DFT results

GaB3SbAs3 in Ima2, no. 46, Cm-type order, 42% pairs of dissimilar atoms by GGA-PBEsol → energy relative to the R3m order 11.31 meV/atom